Simulation summary

Within HSE06+D3(BJ), C18H12Br4 (P-1) (remark: doubtful: the cell isn't fully relaxed) is found to have a volume of the conventional unit cell of 430.3 Å³, a number of formula units Z of 1 and a volume per atom of 12.66 Å³. ScW7 (Im-3m) was studied in r²SCAN, where its volume of the conventional unit cell (Z = 2) equals 258.7 Å³. RaF$_{2}$ (Fm-3m, no. 225) was studied in r2SCAN+SOC, where its volume of the conventional unit cell (12 atoms) equals 260.4 Å³ and its volume per atom equals 21.70 Å³. Within r²SCAN, YSc$_{15}$SnSi$_{15}$O$_{56}$ (R-3c, no. 167) is found to have a volume of the conventional unit cell (hexagonal axes) of 4953 Å³ and a number of atoms in the cell of 528. C40 TaSi2 (P6422) was studied in optB88-vdW, where its unit cell volume equals 133.2 Å³, its number of atoms in the cell equals 9 and its volume per atom equals 14.80 Å³. Ca4P2O (I4/mmm) was studied in MACE-MPA-0 (machine-learned potential), where its unit cell volume (Z = 2) equals 311.2 Å³ and its volume per atom equals 22.23 Å³. Within SevenNet-l3i5 (machine-learned potential), BaPtTeO6 (P312) is found to have a unit-cell volume (9 atoms) of 144.0 Å³. ThTeF$_{2}$ (Pmmn, no. 59) was studied in PET-OMat-S (machine-learned potential), where its unit cell volume equals 158.1 Å³ and its number of atoms in the cell equals 8. Within r²SCAN, Ni$_{3}$AsS (Pmc2$_{1}$, no. 26) is found to have a unit cell volume of 137.7 Å³, a number of atoms in the cell of 10 and a volume per atom of 13.77 Å³. Within r²SCAN, ScRuPdAl (F-43m, no. 216) is found to have a unit cell volume (Z = 4) of 241.9 Å³. GaAlN2 (Pmn21) was studied in PBEsol+D3, where its unit cell volume equals 88.48 Å³, its number of formula units Z equals 2 and its volume per atom equals 11.06 Å³. Within r²SCAN, ZrTiRuN$_{3}$ (P312, no. 149) is found to have a unit cell volume of 126.4 Å³ and a number of atoms in the cell of 12. MgB$_{2}$CGe (Pmn2$_{1}$, no. 31) was studied in PBEsol, where its unit-cell volume equals 125.0 Å³ and its number of formula units Z equals 2. Within PET-OMat-S (machine-learned potential), CuSe2 (Pnnm) is found to have a volume of the unit cell (Z = 2) of 119.2 Å³. CdAlBO$_{4}$ (I-4, no. 82) was studied in r²SCAN, where its volume of the conventional unit cell equals 158.3 Å³, its number of atoms in the cell equals 14 and its volume per atom equals 11.31 Å³. Within EAM (force field), PdAu$_{7}$ (Fm-3m, no. 225) is found to have a unit cell volume of 534.0 Å³ and a number of atoms in the cell of 32. Within PBEsol, Ni$_{3}$PdIn$_{2}$ (P-6m2, no. 187) is found to have a cell volume V (Z = 1) of 94.97 Å³ and a volume per atom of 15.83 Å³. FeSn$_{2}$ (Fmmm, no. 69) was studied in PBEsol, where its volume of the unit cell (Z = 8) equals 435.3 Å³. BaS$_{2}$ (P6$_{3}$/mmc, no. 194) was studied in HSE06+D3, where its unit cell volume equals 196.2 Å³ and its number of atoms in the cell equals 6. Within r²SCAN, Ti6Pd5Al (Immm) is found to have a unit cell volume of 372.7 Å³ and a number of formula units Z of 2. Within r2SCAN+rVV10, CsBaCa2Sb2 (P4/nmm) is found to have a volume of the unit cell of 476.8 Å³ and a number of formula units Z of 2. Mn2RuPt (I4/mmm) was studied in r²SCAN, where its unit cell volume (Z = 2) equals 110.6 Å³ and its volume per atom equals 13.82 Å³. FeCo$_{3}$Al$_{2}$ (P4/mmm, no. 123) was studied in r²SCAN, where its volume of the conventional unit cell (6 atoms) equals 68.52 Å³. TaMo$_{5}$ (P2/m, no. 10) was studied in PBEsol, where its cell volume V (Z = 1) equals 94.18 Å³ and its volume per atom equals 15.70 Å³.